rMS-RPBEl predicts that monoclinic HfIn [P21/m, no. 11] has a cell volume (4 atoms) of 86.23 Å³ and a volume per atom of 21.56 Å³.
r²SCAN gives orthorhombic Ti4Zn3Al [Pmmm, no. 47] a cell volume of 124.5 Å³ and a number of formula units Z of 1.
rVV10 gives rhombohedral CuSnBi [R-3m, no. 166] a cell volume (hexagonal axes, 18 atoms) of 462.1 Å³.
r²SCAN gives tetragonal TaWGeSi3 [P4mm, no. 99] a cell volume (6 atoms) of 86.05 Å³.
rVV10 gives monoclinic Ga6Te5Se [Cm, no. 8] a cell volume (Z = 2) of 729.5 Å³.
MACE-MPA-0 (machine-learned potential) predicts that rhombohedral AlNb2Mo3Co7 [R3m, no. 160] has a cell volume (hexagonal axes, 39 atoms) of 500.5 Å³.
SevenNet-l3i5 (machine-learned potential) gives tetragonal YSc2InN4 [I-4m2, no. 119] a cell volume of 205.0 Å³ and a number of formula units Z of 2.
r²SCAN+D3 gives tetragonal LaCe3O4Cl4 [P4mm, no. 99] a cell volume (12 atoms) of 227.6 Å³ and a volume per atom of 18.97 Å³.
r²SCAN predicts that cubic calcium fluorotitanate [Fm-3m, no. 225] has a cell volume of 559.7 Å³ and a number of formula units Z of 4.
r²SCAN predicts that orthorhombic Sc2ZrMoO8 [Cmmm, no. 65] has a cell volume (Z = 2) of 288.2 Å³.
r²SCAN predicts that orthorhombic LaIr [Pnma, no. 62] has a cell volume of 192.1 Å³ and a number of formula units Z of 4.
SevenNet-l3i5 (machine-learned potential) predicts that TaAl2 [Cmmm] has a cell volume of 195.7 Å³ and a number of atoms in the cell of 12.